DFT results

Compound, Symmetry, Method, Elastic Debye temperature [K]
Sn3Cu2AuPd6, Pmmm, PBEsol, 275.4
Mo3Nb2Ta, Cmmm, PET-OMat-S (machine-learned potential), 301.2